| formula | space group | system | theory | result |
|---|---|---|---|---|
| MnSc3N4 | Cmmm, no. 65 | - | r2SCAN | largest spin moment within a sphere 3.34 μB |
| monoclinic Li3Fe2(PO4)3 | - | - | HSE06 | theoretical least direct gap 3.97 eV |
| FeCo3Ga2 | P-3m1, no. 164 | - | r2SCAN | shear modulus 102 GPa; Young's modulus 260 GPa; Poisson ratio 0.27; density 8.91 g/cm³; hydrostatic bulk modulus 188 GPa; universal anisotropy index 0.83 |
| CaMgPdAg | F-43m, no. 216 | - | r2SCAN | absorption of a small sphere in water (400 to 700 nm) 44 μm²/μm³; absorption of a small sphere in water (700 to 1350 nm) 1.3 μm²/μm³ |
| NaOH | P2_1/m, no. 11 | - | r2SCAN+rVV10 | electron mass (along b) 0.45 m_e; electron mass (at 10° from [10−1]) 0.46 m_e; electron mass (at 14° from [101]) 0.53 m_e |
| PbBiBS4 | P2_1, no. 4 | - | r2SCAN+SOC | valence spin splitting 6 meV; valence spin splitting coefficient α 0.14 eV Å; conduction spin splitting 100 meV |
| SrSn5Te7 | Cmcm | - | r2SCAN+rVV10 | energy of formation -0.51 eV/atom |
| Co4Ni (010) surface | Immm, no. 71 | 7.0-Å-thick slab | TM | work function 4.69 eV |
| Co2PuBr8 | C2/m, no. 12 | - | r2SCAN+U+rVV10 | electron density of states mass 15 m_e; effective density of conduction states at 300 K 1.4e+21 per cm³; distance to the next conduction band of its spin 0.16 eV; hole mass 2.3 m_e; hole density of states mass 3.8 m_e; effective density of valence states at 300 K 1.9e+20 per cm³ |
| scheelite ThGeO4 | - | n-type carriers | r2SCAN+SOC | highest power factor over relaxation time (with a coefficient of at least 100 microvolt per K, 300 K) 3.1 ×10¹⁰ W/(m K² s) |
| Cd3ZnCl8 | R-3m, no. 166 | - | r2SCAN+rVV10 | field gradient Vzz (Cd) 2.80 ×10²¹ V/m²; field gradient's asymmetry (Cd) 0.12; field gradient Vzz (Zn) 0.46 ×10²¹ V/m²; field gradient's asymmetry (Zn) 0.00; quadrupole coupling size (Zn) 1.36 MHz; highest NQR line (Zn) 0.408 MHz |
| Rb2Cu2GeCl6 | C2/m, no. 12 | - | r2SCAN+rVV10 | quadrupole coupling size (Cu) 59.8 MHz; highest NQR line (Cu) 29.9 MHz; field gradient Vzz (Ge) -1.12 ×10²¹ V/m²; field gradient's asymmetry (Ge) 0.85; quadrupole coupling size (Ge) 5.32 MHz; highest NQR line (Ge) 0.833 MHz |